Computed values

SnInMnCl₅ (C2/c) | r2SCAN+U+rVV10 | volume of the unit cell 962.2 Å³ | number of atoms in the cell 32
HfNb5C3N3 (Cm) | PET-OMAD-S (machine-learned potential) | volume of the conventional unit cell 263.5 Å³ | number of atoms in the cell 24 | volume per atom 10.98 Å³
Al₄W₂Nb₃Ti₃ (I4/mmm) | optB86b-vdW | unit-cell volume 392.1 Å³ | number of formula units Z 2
AlSb (Immm) | PBE | cell volume V (Z = 2) 92.94 Å³
Au₂CuGeP₂ (P1̄) | r2SCAN+rVV10 | cell volume V (72 atoms) 1288 Å³
Pt2Mo-type MoNi2 (Immm) | optB86b-vdW | conventional cell volume 72.56 Å³ | number of formula units Z 2 | volume per atom 12.09 Å³
EuHCl (P4/nmm) | r²SCAN | volume of the conventional unit cell 110.6 Å³ | number of formula units Z 2
CdPd₅ (C2/m) | HSE06 | unit cell volume 187.3 Å³ | number of formula units Z 2
beta-CoAl | HISS (remark: doubtful) | unit cell volume (2 atoms) 21.76 Å³
YTi4N5 (P21/m) | r²SCAN | unit cell volume 209.0 Å³ | number of formula units Z 2 | volume per atom 10.45 Å³
Ga₂Ca (P6₃/mmc) | PET-OMAD-S (machine-learned potential) | cell volume 122.2 Å³ | number of formula units Z 2
HgMg₂Te₃ (Cc) | PET-OMAD-S (machine-learned potential) | volume of the conventional unit cell 809.6 Å³ | number of formula units Z 4 | volume per atom 33.73 Å³
PtNi₅N₂ (Cmmm) | r²SCAN | volume of the conventional unit cell 162.9 Å³ | number of formula units Z 2 | volume per atom 10.18 Å³
PbRh (P6/mmm) | PBE | unit-cell volume 129.4 Å³ | number of formula units Z 3
Sn₃ZnIr₄Ca₂ (P4̄m2) | PBEsol | unit cell volume 202.1 Å³ | number of formula units Z 1
In5As3Se3 (Cm) | r2SCANh | conventional cell volume (22 atoms) 640.0 Å³